r²SCAN+rVV10 predicts that Zn2V2O7 (021) [C2/m] covered by LaRh2 (110) [Fd-3m] has a d_min (film–substrate) of 2.23 Å and an interface dipole of -2.75 eV.
r²SCAN+rVV10 predicts that Bi4Ge3O12 (110) [I-43d] covered by Au (100) [Fm-3m] has a d_min (film–substrate) of 2.15 Å and an interface dipole of -0.0772 eV.
r²SCAN+rVV10 gives B4C (010) [Cm] covered by IrSi (101) [Pnma] a d_min (film–substrate) of 1.92 Å and an interface dipole of 0.766 eV.
r²SCAN+rVV10 gives LiC (011) [Immm] covered by LaZn5 (10-10) [P6/mmm] a d_min (film–substrate) of 1.99 Å and an interface dipole of 1.41 eV.
r²SCAN+rVV10 gives Ca3WO6 (001) [P2_1/c] covered by LaZn (110) [Pm-3m] a d_min (film–substrate) of 2.22 Å and an interface dipole of 0.29 eV.
r²SCAN+rVV10 predicts that CuBSe2 (101) [I-42d] covered by Ti (0001) [P6_3/mmc], fit 3 has a d_min (film–substrate) of 2.15 Å and an interface dipole of -0.183 eV.
r²SCAN+rVV10 predicts that KI (100) [Fm-3m] covered by TiTe2 (0001) [P-3m1] has a d_min (film–substrate) of 3.76 Å and an interface dipole of 0.251 eV.
r²SCAN+rVV10 predicts that Cu2ZnGeTe4 (001) [I-4] covered by Rh (100) [Fm-3m] has a d_min (film–substrate) of 2.43 Å and an interface dipole of -0.02 eV.
r²SCAN+rVV10 gives TiP2S6 (110) [Fdd2] covered by Ti9Se2 (010) [Pbam] a d_min (film–substrate) of 2.27 Å and an interface dipole of -1.52 eV.
r²SCAN+rVV10 gives Cmcm TaB(111) on P-3m1 CaMg2Bi2(10-11) a d_min (film–substrate) of 2.23 Å.
r²SCAN+rVV10 gives V2MoO8 (010) [Cmm2] covered by AlP (110) [F-43m] a d_min (film–substrate) of 1.67 Å.
r²SCAN+rVV10 predicts that P63/mmc MnAs(10-10) on Pbam Bi2Al4O9(010) has a d_min (film–substrate) of 2.87 Å and an interface dipole of 0.793 eV.
r²SCAN+rVV10 predicts that Pm-3m ScRh3(100) on Fm-3m PbSe(100) has a d_min (film–substrate) of 2.37 Å.
r²SCAN+rVV10 predicts that Ba4As2O (101) [I4/mmm] covered by Ti (0001) [P6_3/mmc], fit 3 has a d_min (film–substrate) of 1.83 Å and an interface dipole of 2.97 eV.
r²SCAN+rVV10 predicts that Fm-3m ZrN(100) on Cmcm CaSO4(010) has a d_min (film–substrate) of 2.30 Å and an interface dipole of 0.0834 eV.
r²SCAN+rVV10 predicts that Sr4As2O (001) [I4/mmm] covered by Pt (111) [Fm-3m] has a d_min (film–substrate) of 2.50 Å and an interface dipole of 3.26 eV.
r²SCAN+rVV10 predicts that SrTiO3 (100) [Pm-3m] covered by Ti5Al2C3 (0001) [R-3m] has a d_min (film–substrate) of 2.05 Å and an interface dipole of 0.82 eV.
r²SCAN+rVV10 predicts that SiO2 (10-10) [P3_221] covered by CaF2 (110) [Fm-3m] has a d_min (film–substrate) of 1.60 Å.
r²SCAN+rVV10 gives ZnGeN2 (100) [Pna2_1] covered by Fe2B (101) [I4/mcm] a d_min (film–substrate) of 1.94 Å and an interface dipole of -0.529 eV.
r²SCAN+rVV10 gives CaO2 (001) [I4/mmm] covered by FeRh (100) [Pm-3m] a d_min (film–substrate) of 1.84 Å and an interface dipole of -1.64 eV.
r²SCAN+rVV10 gives NbO2 (101) [I4_1/a] covered by TiSi2 (010) [Cmcm] a d_min (film–substrate) of 1.78 Å and an interface dipole of -0.04 eV.
r²SCAN+rVV10 predicts that Cu2O (110) [Pn-3m] covered by TiSi (110) [Pnma] has a d_min (film–substrate) of 1.79 Å and an interface dipole of -0.35 eV.
r²SCAN+rVV10 predicts that Cu2O (110) [Pn-3m] covered by NiAl (110) [Pm-3m] has a d_min (film–substrate) of 1.85 Å.
r²SCAN+rVV10 predicts that SrO (100) [Fm-3m] covered by Rh (100) [Fm-3m] has a d_min (film–substrate) of 2.27 Å and an interface dipole of 3.53 eV.